CaSn (Cmcm)
functional: r2SCAN
per cent change in a-axis length for a unit-cell volume change of 1 per cent: 0.35
Δb/b (%) per 1% ΔV/V: 0.34
axial strain ε$_{c}$ (%) at a volume strain of 1%: 0.31

orthorhombic Ni$_{3}$Pd$_{3}$Sn$_{2}$ (#47)
functional: r2SCAN
volume-normalised absorption cross-section of a small spherical particle in water over 400–700 nm: 16 μm²/μm³
volume-normalised absorption cross-section of a small spherical particle in water over 700–1350 nm: 2.8 μm²/μm³